Computed values

According to r2SCAN+rVV10, rock-salt SnSe [Fm-3m, no. 225] has a cell volume of 214.1 Å³ and a number of formula units Z of 4. According to vdW-DF3-opt1, β-acetonitrile (C2H3N) [Cmc2_1, no. 36] has a cell volume (Z = 4) of 218.7 Å³. At the PET-OMAD-S (machine-learned potential) level, LiCl [Pm-3m] shows a cell volume (2 atoms) of 33.69 Å³. According to SCAN, GaAlNSb [Pmm2] has a cell volume (Z = 1) of 73.17 Å³.